Simulation summary

Ca5MnS6 (C2/m)
functional: r²SCAN
electron effective mass: 0.56 electron masses

LaTiTa3O11 (C2)
functional: r²SCAN
electron effective mass: 6.50 electron masses

ScIn$_{2}$AlN$_{4}$ (C2/m, monoclinic)
functional: LDA
electron effective mass: 0.21 electron masses

ZnICl (Cmmm)
functional: r2SCAN+rVV10
electron effective mass: 0.31 electron masses

GaBiSe (P21/m)
functional: HSE06+D3(BJ)
electron effective mass: 0.55 electron masses

Sr$_{2}$CoZrO$_{6}$ (Fm-3m, cubic)
functional: r2SCAN+U
electron effective mass: 3.30 electron masses

MgZnGeO$_{4}$ (Imma, orthorhombic)
functional: LDA
electron effective mass: 0.27 electron masses

ordered SrBr$_{0.5}$Cl$_{1.5}$ (P-4m2, tetragonal)
functional: r²SCAN
electron effective mass: 0.38 electron masses

GeRuS (Pmn21)
functional: r²SCAN
electron effective mass: 0.80 electron masses

Fr2RbH3 (I4/mmm)
functional: r2SCAN+rVV10
electron effective mass: 0.45 electron masses

2H delafossite silver aluminum oxide, strained +2.25% in shear between [0001] and [11-20]
functional: GLLB-SC
electron effective mass: 0.53 electron masses

C$_{10}$H$_{23}$NO$_{4}$ (P-1, triclinic)
functional: r2SCAN+rVV10
electron effective mass: 3.70 electron masses

KBaRhO$_{3}$ (C2/m, monoclinic)
functional: r²SCAN
electron effective mass: 15.00 electron masses

O1-NiO2 (P-3m1), -1.6% uniaxial strain along [1-100]
functional: r2SCAN+D3(BJ)
remark: doubtful
electron effective mass: 0.84 electron masses

CsYZnSe$_{3}$ (Cmcm, orthorhombic)
functional: r2SCAN+rVV10
electron effective mass: 0.63 electron masses

KRbCa$_{2}$As$_{2}$ (P4mm, tetragonal)
functional: AM05
electron effective mass: 0.22 electron masses

NdYCu$_{2}$O$_{4}$ (P-3m1, trigonal)
functional: r²SCAN
electron effective mass: 0.77 electron masses

Ti$_{2}$CN$_{4}$ (P-3m1, trigonal)
functional: PBEsol
electron effective mass: 1.18 electron masses

Ruddlesden-Popper Rb$_{3}$Cd$_{2}$Cl$_{7}$
functional: r2SCAN+rVV10
electron effective mass: 0.44 electron masses

CaMg$_{14}$NiO$_{16}$ (Pmmm, orthorhombic)
functional: r2SCAN+U
electron effective mass: 44.00 electron masses

rhombohedral Lu6MoO12 (R-3)
functional: PBEsol
remark: doubtful
electron effective mass: 2.49 electron masses

Hf$_{3}$Zr$_{2}$S$_{4}$Se$_{6}$ (Cm, monoclinic), 2D slab, 1-layer-thick film
functional: r2SCAN+D3(BJ)
remark: doubtful
electron effective mass: 0.41 electron masses

CaPaWO$_{6}$ (P-31c, trigonal)
functional: r²SCAN
electron effective mass: 2.40 electron masses

SrThV2O8 (I-4m2)
functional: r²SCAN
electron effective mass: 1.40 electron masses